ZnHg₂S₃ (Cmc2₁, No. 36), zinc vacancy defect (Vac_Zn), at the chemical potential limit most favorable to the defect; r²SCAN with HSE06 band edges (remark: further charges may be stable); energy of defect formation with the Fermi level at the gap centre 1.48 eV
SnBeAsP (I2₁2₁2₁, No. 24), oxygen-for-arsenic substitution (O_As), at the chemical potential limit most favorable to the defect; r²SCAN with HSE06 band edges; energy of defect formation with the Fermi level at the gap centre 3.22 eV